Simulation summary

Formula & Symmetry & Functional & Remark & Result \\
\hline
stibnite-type bismuth sulphide & - & HSE06+D3 & - & cell volume V 502.0 Å³; number of formula units Z 4 \\
BaZnCd6 & P4/mmm & hybrid DFT (HSE06) & - & cell volume V (Z = 1) 211.1 Å³ \\
hexagonal CdIn & P6̄m2, No. 187 & PW91 & - & cell volume V 50.61 Å³; number of formula units Z 1 \\
Mg8RuCu2 & Immm & DFT (r2SCAN) & - & cell volume V 396.9 Å³; number of formula units Z 2 \\
trigonal PbMgSeTe & P3m1, No. 156 & DFT (LDA) & - & cell volume V (Z = 1) 131.6 Å³ \\
monoclinic Mn₂BiS & C2/m, No. 12 & DFT-PBEsol & - & cell volume V (Z = 2) 138.7 Å³ \\
orthorhombic Hf₂NbFe₄Ge₄ & Immm, No. 71 & DFT (r2SCAN) & doubtful & cell volume V 330.7 Å³; number of atoms in the cell 22 \\
hexagonal YZnSn & P6₃/mmc, No. 194 & rev-vdW-DF2 & - & cell volume V (Z = 4) 274.6 Å³; volume per atom 22.88 Å³ \\
orthorhombic ordered In₀.₅Ga₀.₅As & Aem2, No. 39 & DFT-PBEsol & - & cell volume V (32 atoms) 810.9 Å³ \\
tetragonal CaCdYZn & P4mm, No. 99 & PET-OMat-S (machine-learned potential) & - & cell volume V (4 atoms) 102.3 Å³; volume per atom 25.59 Å³ \\
tetragonal V₂OTeI₂ & P4mm, No. 99 & r2SCAN+rVV10 & - & cell volume V (Z = 1) 137.1 Å³ \\
orthorhombic Ga₄NP₂As & Pmm2, No. 25 & PET-OMAD-S (machine-learned potential) & - & cell volume V (8 atoms) 144.6 Å³; volume per atom 18.07 Å³ \\
hexagonal lanthanum(III) fluoride (LaF₃) & P6₃/mmc, No. 194 & DFT (r2SCAN) & - & cell volume V 110.0 Å³; number of formula units Z 2 \\
orthorhombic Pb₂HfSnO₆ & Pmm2, No. 25 & SevenNet-0 (machine-learned potential) & - & cell volume V (Z = 1) 144.1 Å³ \\
tetragonal CuMgHgAlTe₄ & I4̄, No. 82 & DFT (r2SCAN) & - & cell volume V 492.3 Å³; number of atoms in the cell 16 \\
tetragonal Cs₂PdSe₈ & I4₁/acd, No. 142 & hybrid DFT (HSE06) & - & cell volume V (Z = 8) 3131 Å³; volume per atom 35.58 Å³ \\
trigonal Cd₈S₇Se & P3m1, No. 156 & PET-OMAD-S (machine-learned potential) & - & cell volume V 402.3 Å³; number of formula units Z 1; volume per atom 25.15 Å³ \\
tetragonal Pb₃SnTe₄ & P4/mmm, No. 123 & DFT-PBE & - & cell volume V 278.7 Å³; number of atoms in the cell 8 \\
tetragonal Rb₂KScF₆ & - & DFT (r2SCAN) & - & cell volume V (20 atoms) 363.0 Å³ \\
tetragonal NaGdBi & I4/mmm, No. 139 & r2SCAN+rVV10 & - & cell volume V 393.2 Å³; number of formula units Z 4 \\
orthorhombic dilithium metasilicate (Li₂SiO₃) & Aem2, No. 39 & DFT (r2SCAN) & - & cell volume V 241.0 Å³; number of atoms in the cell 24 \\
tetragonal LuSi₂NbO₈ & I4̄m2, No. 119 & DFT (LDA) & - & cell volume V 256.9 Å³; number of formula units Z 2 \\
orthorhombic Sr₂ScNbO₆ & Pmm2, No. 25 & MACE-MPA-0 (machine-learned potential) & - & cell volume V 139.4 Å³; number of formula units Z 1 \\
monoclinic ordered ZrI₁.₅Br₁.₅ & Pm, No. 6 & DFT (LDA) & - & cell volume V (8 atoms) 256.8 Å³; volume per atom 32.11 Å³ \\
tetragonal VSi₅C₆ & P4̄m2, No. 115 & DFT-PBE & - & cell volume V (12 atoms) 128.5 Å³ \\
triclinic Na₄ZnO₃ & P1̄, No. 2 & DFT (r2SCAN) & - & cell volume V 227.5 Å³; number of atoms in the cell 16; volume per atom 14.22 Å³ \\
orthorhombic Sc₅NiTl₂Sn & Cmcm, No. 63 & DFT (r2SCAN) & - & cell volume V (Z = 4) 786.6 Å³ \\
In3B2As5 & Imm2 & MS0 & - & cell volume V 432.0 Å³; number of formula units Z 2 \\
HgBi2 & P-3m1 & DFT (r2SCAN) & - & cell volume V (Z = 1) 101.5 Å³; volume per atom 33.83 Å³ \\
orthorhombic Bi₂MgO₅ & Pbca, No. 61 & DFT (r2SCAN) & - & cell volume V 893.4 Å³; number of atoms in the cell 64; volume per atom 13.96 Å³ \\
C8H4Cr2Se8P2 & Cmce & rVV10 & - & cell volume V (Z = 4) 2121 Å³; volume per atom 22.10 Å³ \\
tetragonal Mg₄RhCu & I422, No. 97 & DFT (r2SCAN) & - & cell volume V (Z = 2) 215.0 Å³ \\